First-principles data

optB88-vdW run on Sr2AsPF2 (Pm, #6) (remark: doubtful: it includes the strain energy of another functional's geometry) finished: energy of mixing from SrAsF and SrPF in the Cmcm structure = 10.74 meV/atom